MgCdSe2 [R3m]; SOGGA; cell volume (hexagonal axes) 323.4 Å³; number of formula units Z 3